{"formula": "Al4P3As", "sg": "R3m", "case": "at 8 GPa", "xc": "DFT (r2SCAN)", "min. optical phonon freq. at Γ (imag. as negative) [1/cm]": 68.26, "isotropic average of the lattice thermal conductivity tensor at 300 K [W/(m·K)]": 54.27, "in-plane (⊥ c) lattice thermal conductivity at 300 K [W/(m·K)]": 63.68, "direction-averaged lattice contribution to the thermal conductivity at 300 K with every element isotopically pure [W/(m·K)]": 54.27}
{"formula": "InGa3S6", "sg": "R3, No. 146", "xc": "DFT (r2SCAN)", "min. optical phonon freq. at Γ (imag. as negative) [1/cm]": 68.51}
{"formula": "WNi2", "sg": "Immm", "xc": "hybrid DFT (HSE06)", "min. optical phonon freq. at Γ (imag. as negative) [1/cm]": 142.2}
{"formula": "Ga6Se5S", "sg": "P3m1, No. 156", "xc": "PET-OMAD-S+D3(BJ) (machine-learned potential)", "min. optical phonon freq. at Γ (imag. as negative) [1/cm]": 20.73}
{"formula": "AgNi3", "sg": "Pm-3m, No. 221", "xc": "SevenNet-0 (machine-learned potential)", "min. optical phonon freq. at Γ (imag. as negative) [1/cm]": 93.15}
{"formula": "2H-ScCuO2", "sg": "P63/mmc", "case": "-1% uniaxial strain along [1-100]", "xc": "DFT (r2SCAN)", "min. optical phonon freq. at Γ (imag. as negative) [1/cm]": 52.45, "direction-averaged optical dielectric constant": 5.516, "isotropically averaged refractive index n(λ → ∞)": 2.349}
{"formula": "Ge5Se4Te", "sg": "I4/mmm, No. 139", "xc": "DFT (PBEsol)", "min. optical phonon freq. at Γ (imag. as negative) [1/cm]": -86.71}
{"formula": "Hg2Cs4AsSb", "sg": "Amm2, No. 38", "xc": "PET-OMat-S (machine-learned potential)", "min. optical phonon freq. at Γ (imag. as negative) [1/cm]": -37.19}
{"formula": "Cd2Si3GeO10", "sg": "P-1", "xc": "DFT (r2SCAN)", "min. optical phonon freq. at Γ (imag. as negative) [1/cm]": 72.25, "direction-averaged optical dielectric constant": 3.428, "isotropically averaged refractive index n(λ → ∞)": 1.851}
{"formula": "CV2", "sg": "P-3m1, No. 164", "case": "+3.6% shear deformation between [0001] and [1-100]", "xc": "GFN1-xTB (tight binding)", "min. optical phonon freq. at Γ (imag. as negative) [1/cm]": 148.2}
{"formula": "BiSbSe2Te", "sg": "P21/m, No. 11", "case": "at 3 GPa", "xc": "optB88-vdW", "min. optical phonon freq. at Γ (imag. as negative) [1/cm]": 39.12}
{"formula": "InAu2Sb", "sg": "Pm", "case": "+1.5% uniaxial strain along [010], other dimensions held", "xc": "DFT (PBEsol)", "min. optical phonon freq. at Γ (imag. as negative) [1/cm]": 39.31}
{"formula": "NbCo2Si2", "sg": "I4/mmm, No. 139", "case": "in the unit cell of Co2HfSi2", "xc": "PET-OMat-S (machine-learned potential)", "min. optical phonon freq. at Γ (imag. as negative) [1/cm]": 119.2}
{"formula": "ZnHg2Cd2S5", "sg": "R3m, No. 160", "case": "(0001) plane strained biaxially by +1.5%", "xc": "Stillinger-Weber (force field)", "min. optical phonon freq. at Γ (imag. as negative) [1/cm]": 39.70}
{"formula": "SnBaF6", "sg": "R-3m, No. 166", "case": "uniaxial [11-20] strain of -2%", "xc": "DFT (r2SCAN)", "min. optical phonon freq. at Γ (imag. as negative) [1/cm]": -58.90, "direction-averaged optical dielectric constant": 2.287, "isotropically averaged refractive index n(λ → ∞)": 1.512}
{"formula": "AuNa3C4N4", "sg": "R3c, No. 161", "xc": "DFT (r2SCAN)", "min. optical phonon freq. at Γ (imag. as negative) [1/cm]": 26.94, "direction-averaged optical dielectric constant": 2.740, "isotropically averaged refractive index n(λ → ∞)": 1.655, "linear birefringence (e-ray index minus o-ray index)": -0.054}
{"formula": "Zn2Be2STe3", "sg": "Pmm2, No. 25", "xc": "PET-MAD-S 1.6 (machine-learned potential)", "min. optical phonon freq. at Γ (imag. as negative) [1/cm]": 54.80, "isotropic average of the lattice thermal conductivity tensor at 300 K [W/(m·K)]": 12.95, "direction-averaged lattice contribution to the thermal conductivity at 300 K with every element isotopically pure [W/(m·K)]": 13.76}
{"formula": "Na2RbBN2", "sg": "I4/mmm, No. 139", "xc": "DFT (PBEsol)", "min. optical phonon freq. at Γ (imag. as negative) [1/cm]": 77.42, "direction-averaged optical dielectric constant": 3.378, "isotropically averaged refractive index n(λ → ∞)": 1.838, "linear birefringence (e-ray index minus o-ray index)": 0.135}
{"formula": "Cd3MgS2Se2", "sg": "R3m, No. 160", "case": "(0001) plane strained biaxially by +2%", "xc": "DFT (PBEsol)", "min. optical phonon freq. at Γ (imag. as negative) [1/cm]": -38.93}
{"formula": "PdCs2F6", "sg": "P-3m1, No. 164", "case": "at 5 GPa", "xc": "DFT (PBEsol)", "min. optical phonon freq. at Γ (imag. as negative) [1/cm]": 77.15, "direction-averaged optical dielectric constant": 3.023, "isotropically averaged refractive index n(λ → ∞)": 1.739, "linear birefringence (e-ray index minus o-ray index)": -0.029}
{"formula": "PtSnS2Te2", "sg": "P2/m, No. 10", "case": "uniaxial [100] strain of -3.6%", "xc": "rVV10", "remark": "doubtful: it relaxed to a cell whose proportions differ from the given one's by over 8%", "min. optical phonon freq. at Γ (imag. as negative) [1/cm]": 68.26}
{"formula": "Si", "sg": "C2/m", "xc": "Tersoff (force field)", "min. optical phonon freq. at Γ (imag. as negative) [1/cm]": 119.3}
{"formula": "Nb2PbO6", "sg": "C2/m, No. 12", "xc": "hybrid DFT (HSE06)", "min. optical phonon freq. at Γ (imag. as negative) [1/cm]": 47.48}
{"formula": "SnPb2Mg2S5", "sg": "R3m, No. 160", "case": "at 3 GPa", "xc": "PET-MAD-S 1.6 (machine-learned potential)", "min. optical phonon freq. at Γ (imag. as negative) [1/cm]": 39.63}
{"formula": "PtNO2F6", "sg": "Cmmm, No. 65", "case": "at 3 GPa", "xc": "r2SCAN+D3(BJ)", "min. optical phonon freq. at Γ (imag. as negative) [1/cm]": -203.7}
{"formula": "NaKRbSb", "sg": "P63mc, No. 186", "xc": "DFT (PBEsol)", "min. optical phonon freq. at Γ (imag. as negative) [1/cm]": 37.17}
{"formula": "AuRbSe2O8", "sg": "P-1, No. 2", "xc": "DFT (r2SCAN)", "min. optical phonon freq. at Γ (imag. as negative) [1/cm]": 41.07, "direction-averaged optical dielectric constant": 3.216, "isotropically averaged refractive index n(λ → ∞)": 1.793}
{"formula": "MgTiO3", "sg": "P-1", "xc": "MACE-MPA-0 (machine-learned potential)", "min. optical phonon freq. at Γ (imag. as negative) [1/cm]": 136.4}
{"formula": "Pt3V2", "sg": "I4/mmm, No. 139", "xc": "hybrid DFT (HSE06)", "min. optical phonon freq. at Γ (imag. as negative) [1/cm]": 71.42}
{"formula": "In3Ru6TaZr2", "sg": "Cmmm, No. 65", "xc": "DFT (PBEsol)", "min. optical phonon freq. at Γ (imag. as negative) [1/cm]": 107.4}
{"formula": "InKS", "sg": "P21/m, No. 11", "xc": "hybrid DFT (HSE06)", "min. optical phonon freq. at Γ (imag. as negative) [1/cm]": 51.72}
{"formula": "PSeCl", "sg": "P3m1, No. 156", "xc": "HSE06+D3", "min. optical phonon freq. at Γ (imag. as negative) [1/cm]": 63.53}